Computed values

Crystal & Space group & Theory & V/N [Å3/atom] \\
\hline
MoC & F4̄3m, no. 216 & MS2 & 12.7 \\